DFT results

Task: estimate the r2SCAN result for Mn2Hf3Si4 (C2/m, no. 12).
Answer: log moment slope with log volume 2.43 and hydrostatic bulk modulus 132 GPa

Q: What does G₀W₀@HSE06 give for rock-salt barium monoselenide (Fm-3m, no. 225) (on the r2SCAN+rVV10 structure)?
A: The computed least direct gap is 4.03 eV.
In the lab, BaSe (Fm-3m) shows a smallest direct gap of 3.66 eV (NaCl type, single crystal, 2 K, direct gap at X point).